Crystal; Space group; Method; Unit-cell volume (Z = 1) [Å³]
Cu3CoSc4; P4/mmm; GGA-PBEsol; 128.7